Simulation summary

compound; symmetry; functional; result
HfTiSe4; P2/m; HSE06+D3; "conventional cell volume 132.2 Å³; number of formula units Z 1"
PbSi5; C2/m, no. 12; HSE06; "cell volume 546.4 Å³; number of atoms in the cell 24"
NaZnP; F-43m, no. 216; r2SCAN+rVV10; cell volume (Z = 4) 221.4 Å³
Rb3VTe4; I-43m, no. 217; r2SCAN; "volume of the conventional unit cell 677.0 Å³; number of formula units Z 2"